Q: What does DFT (r2SCAN) give for monoclinic GaAlO3 [C2/m] (at 300 K)?
A: The force from third-order IFCs as % of that from second-order IFCs at classical thermal displacements is 13, the 100 × τ_4ph⁻¹/τ_total⁻¹ for heat-carrying modes is 3 and the Wigner coherence term as a percentage of total κ_L is 1.

Task: estimate the r²SCAN+rVV10 result for Ga₄GeSb₂Te [I-42m, #121] (300 K).
Answer: force from third-order IFCs as % of that from second-order IFCs at classical thermal displacements 17, 100 × τ_4ph⁻¹/τ_total⁻¹ for heat-carrying modes 11 and Wigner coherence term as a percentage of total κ_L 1

Q: What does DFT (r2SCAN) give for Sr4BiO7 [P21] (at 300 K)?
A: The force from third-order IFCs as % of that from second-order IFCs at classical thermal displacements is 17, the 100 × τ_4ph⁻¹/τ_total⁻¹ for heat-carrying modes is 9 and the Wigner coherence term as a percentage of total κ_L is 30.

Q: What does DFT (r2SCAN) give for SnTaO₃ [C2, #5] (300 K)?
A: The force from third-order IFCs as % of that from second-order IFCs at classical thermal displacements is 15, the 100 × τ_4ph⁻¹/τ_total⁻¹ for heat-carrying modes is 13 and the Wigner coherence term as a percentage of total κ_L is 7.

Task: estimate the DFT (r2SCAN) result for Sr₃LaNb₃O₁₂ [R3, #146] (300 K).
Answer: force from third-order IFCs as % of that from second-order IFCs at classical thermal displacements 14, 100 × τ_4ph⁻¹/τ_total⁻¹ for heat-carrying modes 11 and Wigner coherence term as a percentage of total κ_L 28

Task: estimate the r²SCAN+rVV10 result for CaGa₂Te₄ [Cccm, #66] (300 K).
Answer: force from third-order IFCs as % of that from second-order IFCs at classical thermal displacements 19, 100 × τ_4ph⁻¹/τ_total⁻¹ for heat-carrying modes 8 and Wigner coherence term as a percentage of total κ_L 7

Task: estimate the DFT (r2SCAN) result for Na2PdC2 [P-3m1] (at 300 K).
Answer: force from third-order IFCs as % of that from second-order IFCs at classical thermal displacements 19

Task: estimate the DFT (r2SCAN) result for Cu₂Si₂As₃P [C2, #5] (600 K).
Answer: force from third-order IFCs as % of that from second-order IFCs at classical thermal displacements 29, 100 × τ_4ph⁻¹/τ_total⁻¹ for heat-carrying modes 18 and Wigner coherence term as a percentage of total κ_L 3

Task: estimate the r²SCAN+rVV10 result for Al₂Te₂Se [Imm2, #44] (600 K).
Answer: force from third-order IFCs as % of that from second-order IFCs at classical thermal displacements 25, 100 × τ_4ph⁻¹/τ_total⁻¹ for heat-carrying modes 27 and Wigner coherence term as a percentage of total κ_L 3

Task: estimate the r²SCAN+rVV10 result for Cs₂UO₂Se₂ [C2/m, #12] (600 K).
Answer: force from third-order IFCs as % of that from second-order IFCs at classical thermal displacements 26, 100 × τ_4ph⁻¹/τ_total⁻¹ for heat-carrying modes 22 and Wigner coherence term as a percentage of total κ_L 13

Task: estimate the r²SCAN+rVV10 result for W₃MoSe₈ [P-6m2, #187] (600 K).
Answer: force from third-order IFCs as % of that from second-order IFCs at classical thermal displacements 18, 100 × τ_4ph⁻¹/τ_total⁻¹ for heat-carrying modes 4 and Wigner coherence term as a percentage of total κ_L 0.00

Q: What does DFT (r2SCAN) give for K₂Na₄Be₂O₅ [P4₂/mnm, #136] (300 K)?
A: The force from third-order IFCs as % of that from second-order IFCs at classical thermal displacements is 19, the 100 × τ_4ph⁻¹/τ_total⁻¹ for heat-carrying modes is 9 and the Wigner coherence term as a percentage of total κ_L is 16.

Q: What does DFT (r2SCAN) give for Er(SeO₃)F [P2₁/c, #14] (300 K)?
A: The force from third-order IFCs as % of that from second-order IFCs at classical thermal displacements is 15, the 100 × τ_4ph⁻¹/τ_total⁻¹ for heat-carrying modes is 6 and the Wigner coherence term as a percentage of total κ_L is 10.

Task: estimate the DFT (r2SCAN) result for KLiSe [P4/nmm, #129] (300 K).
Answer: force from third-order IFCs as % of that from second-order IFCs at classical thermal displacements 22, 100 × τ_4ph⁻¹/τ_total⁻¹ for heat-carrying modes 24 and Wigner coherence term as a percentage of total κ_L 4

Q: What does r²SCAN+rVV10 give for InTe [R-3m, #166] (600 K)?
A: The force from third-order IFCs as % of that from second-order IFCs at classical thermal displacements is 28, the 100 × τ_4ph⁻¹/τ_total⁻¹ for heat-carrying modes is 27 and the Wigner coherence term as a percentage of total κ_L is 2.

Task: estimate the DFT (r2SCAN) result for MgIn₂O₄ [P4₁22, #91] (600 K).
Answer: force from third-order IFCs as % of that from second-order IFCs at classical thermal displacements 24, 100 × τ_4ph⁻¹/τ_total⁻¹ for heat-carrying modes 6 and Wigner coherence term as a percentage of total κ_L 8

Q: What does r²SCAN+rVV10 give for AgBiO2 [P21/m] (at 300 K)?
A: The force from third-order IFCs as % of that from second-order IFCs at classical thermal displacements is 18, the 100 × τ_4ph⁻¹/τ_total⁻¹ for heat-carrying modes is 12 and the Wigner coherence term as a percentage of total κ_L is 5.

Q: What does DFT (r2SCAN) give for La2ScRhO6 [P21/c] (at 600 K)?
A: The force from third-order IFCs as % of that from second-order IFCs at classical thermal displacements is 21, the 100 × τ_4ph⁻¹/τ_total⁻¹ for heat-carrying modes is 10 and the Wigner coherence term as a percentage of total κ_L is 22.

Task: estimate the DFT (r2SCAN) result for Zn2AlCr3Se8 [R-3m] (at 600 K).
Answer: force from third-order IFCs as % of that from second-order IFCs at classical thermal displacements 24, 100 × τ_4ph⁻¹/τ_total⁻¹ for heat-carrying modes 10 and Wigner coherence term as a percentage of total κ_L 5

Q: What does DFT (r2SCAN) give for NaBa₃SbO₆ [R-3c, #167] (300 K)?
A: The force from third-order IFCs as % of that from second-order IFCs at classical thermal displacements is 17, the 100 × τ_4ph⁻¹/τ_total⁻¹ for heat-carrying modes is 6 and the Wigner coherence term as a percentage of total κ_L is 7.

Task: estimate the r²SCAN+rVV10 result for Ba₂ZnAs₂ [Cmc2₁, #36] (300 K).
Answer: force from third-order IFCs as % of that from second-order IFCs at classical thermal displacements 20, 100 × τ_4ph⁻¹/τ_total⁻¹ for heat-carrying modes 5 and Wigner coherence term as a percentage of total κ_L 6

Task: estimate the r²SCAN+rVV10 result for CuPt₂F₁₂ [P-1, #2] (300 K).
Answer: force from third-order IFCs as % of that from second-order IFCs at classical thermal displacements 17, 100 × τ_4ph⁻¹/τ_total⁻¹ for heat-carrying modes 13 and Wigner coherence term as a percentage of total κ_L 10

Task: estimate the r²SCAN+rVV10 result for HgCd₂SeS₂ [Cmc2₁, #36] (300 K).
Answer: force from third-order IFCs as % of that from second-order IFCs at classical thermal displacements 25, 100 × τ_4ph⁻¹/τ_total⁻¹ for heat-carrying modes 39 and Wigner coherence term as a percentage of total κ_L 12

Task: estimate the DFT (r2SCAN) result for Y₃CuSiSe₇ [P6₃, #173] (600 K).
Answer: force from third-order IFCs as % of that from second-order IFCs at classical thermal displacements 24, 100 × τ_4ph⁻¹/τ_total⁻¹ for heat-carrying modes 13 and Wigner coherence term as a percentage of total κ_L 37

Q: What does DFT (r2SCAN) give for Ba₂Ca(BO₃)₂ [R-3m, #166] (300 K)?
A: The force from third-order IFCs as % of that from second-order IFCs at classical thermal displacements is 14, the 100 × τ_4ph⁻¹/τ_total⁻¹ for heat-carrying modes is 21 and the Wigner coherence term as a percentage of total κ_L is 35.

Q: What does r²SCAN+U give for CsCrV₂O₇ [P2/c, #13] (300 K)?
A: The force from third-order IFCs as % of that from second-order IFCs at classical thermal displacements is 14, the 100 × τ_4ph⁻¹/τ_total⁻¹ for heat-carrying modes is 7 and the Wigner coherence term as a percentage of total κ_L is 8.

Q: What does r²SCAN+rVV10 give for Sr₃Ge₂P₄ [P2₁/c, #14] (300 K)?
A: The force from third-order IFCs as % of that from second-order IFCs at classical thermal displacements is 19, the 100 × τ_4ph⁻¹/τ_total⁻¹ for heat-carrying modes is 4 and the Wigner coherence term as a percentage of total κ_L is 6.

Task: estimate the r²SCAN+U result for LiVO₂ [C2/m, #12] (600 K).
Answer: force from third-order IFCs as % of that from second-order IFCs at classical thermal displacements 23, 100 × τ_4ph⁻¹/τ_total⁻¹ for heat-carrying modes 17 and Wigner coherence term as a percentage of total κ_L 11

Task: estimate the DFT (r2SCAN) result for Ca₃N₂ [R-3c, #167] (600 K).
Answer: force from third-order IFCs as % of that from second-order IFCs at classical thermal displacements 23, 100 × τ_4ph⁻¹/τ_total⁻¹ for heat-carrying modes 7 and Wigner coherence term as a percentage of total κ_L 14

Q: What does r²SCAN+U give for RbVF₄·2H₂O [C2/c, #15] (300 K)?
A: The force from third-order IFCs as % of that from second-order IFCs at classical thermal displacements is 22.

Q: What does r²SCAN+rVV10 give for Al₂Te₅ [I4/m, #87] (300 K)?
A: The force from third-order IFCs as % of that from second-order IFCs at classical thermal displacements is 18, the 100 × τ_4ph⁻¹/τ_total⁻¹ for heat-carrying modes is 8 and the Wigner coherence term as a percentage of total κ_L is 2.

Task: estimate the r²SCAN+rVV10 result for TaOBr₂Cl [C2/m, #12] (300 K).
Answer: force from third-order IFCs as % of that from second-order IFCs at classical thermal displacements 17, 100 × τ_4ph⁻¹/τ_total⁻¹ for heat-carrying modes 16 and Wigner coherence term as a percentage of total κ_L 4